Computed values

Task: estimate the DFT (r2SCAN) result for Cu6Zn5 (Immm).
Answer: unit-cell volume (22 atoms) 281.2 Å³

Q: What does SOGGA give for KNaZn2Sb2 (P-3m1)?
A: The unit cell volume is 163.1 Å³, the number of formula units Z is 1 and the volume per atom is 27.18 Å³.

Task: estimate the DFT (r2SCAN) result for CsHgScTe3 (Cmcm).
Answer: unit cell volume (Z = 4) 865.7 Å³

Q: What does hybrid DFT (HSE06) give for Ge2TcO6 (Pnnm)?
A: The unit cell volume is 177.1 Å³, the number of formula units Z is 2 and the volume per atom is 9.840 Å³.

Q: What does rMS-RPBEl give for BaPbTe2 (R-3m)?
A: The volume of the unit cell (hexagonal axes) is 479.7 Å³ and the number of atoms in the cell is 12.

Task: estimate the optB88-vdW result for TiPd2In (Fm-3m).
Answer: cell volume 269.9 Å³, number of formula units Z 4 and volume per atom 16.87 Å³

Q: What does hybrid DFT (HSE06) give for Cs2Sn2Br4ClI (Amm2)?
A: The volume of the conventional unit cell is 821.2 Å³ and the number of formula units Z is 2.

Q: What does DFT (r2SCAN) give for TiTa2AgZnSn2Ge (P4mm)?
A: The unit cell volume is 146.5 Å³ and the number of formula units Z is 1.

Q: What does PET-OMat-S+D3(BJ) (machine-learned potential) give for ordered Rb0.8Na0.2I (Immm)?
A: The volume of the unit cell (20 atoms) is 910.7 Å³.

Q: What does hybrid DFT (HSE06) give for BeZnSi2As4 (I-42m)?
A: The cell volume V is 321.8 Å³, the number of atoms in the cell is 16 and the volume per atom is 20.11 Å³.

Task: estimate the GFN1-xTB (tight binding) result for WZrS4 (Cmm2) (remark: doubtful: it relaxed to a cell whose proportions differ from the given one's by over 8%).
Answer: conventional cell volume 229.8 Å³ and number of atoms in the cell 12

Task: estimate the DFT-PBEsol result for Y2PdAu3Ga4 (P-4m2).
Answer: unit cell volume 188.5 Å³, number of formula units Z 1 and volume per atom 18.85 Å³

Q: What does DFT-PBEsol give for NiSbS (P213)?
A: The volume of the unit cell (Z = 4) is 200.9 Å³.

Q: What does hybrid DFT (HSE06) give for WTeO6 (R-3)?
A: The conventional cell volume (hexagonal axes, 24 atoms) is 297.6 Å³ and the volume per atom is 12.40 Å³.

Task: estimate the hybrid DFT (HSE06) result for Al3InO4 (Amm2).
Answer: unit cell volume 223.4 Å³ and number of formula units Z 2

Q: What does hybrid DFT (HSE06) give for titanium tritelluride (P4/mmm)?
A: The unit cell volume (4 atoms) is 114.5 Å³.

Q: What does rVV10 give for GeBi2Sb2Te7 (P3m1)?
A: The unit cell volume (12 atoms) is 407.3 Å³ and the volume per atom is 33.94 Å³.

Q: What does hybrid DFT (HSE06) give for RuPt5 (Cmmm)?
A: The unit-cell volume (Z = 2) is 177.8 Å³.

Task: estimate the hybrid DFT (HSE06) result for LaGaN2 (I-42d).
Answer: cell volume V 231.5 Å³ and number of formula units Z 4

Q: What does r2SCAN+rVV10 give for Rb2LiVS4 (Fddd)?
A: The conventional cell volume is 1736 Å³, the number of formula units Z is 8 and the volume per atom is 27.12 Å³.

Q: What does r2SCAN+rVV10 give for Zr2WO7 (Pc)?
A: The unit-cell volume (80 atoms) is 964.0 Å³ and the volume per atom is 12.05 Å³.

Task: estimate the DFT-PBEsol result for YScGe2 (Pmc2_1).
Answer: volume of the unit cell 162.9 Å³ and number of atoms in the cell 8

Q: What does DFT-PBEsol give for BiTiO3 (R3m)?
A: The cell volume V (hexagonal axes) is 185.2 Å³, the number of atoms in the cell is 15 and the volume per atom is 12.35 Å³.

Q: What does DFT (r2SCAN) give for SrLa2Ga6 (P6/mmm)?
A: The cell volume (Z = 1) is 219.4 Å³ and the volume per atom is 24.38 Å³.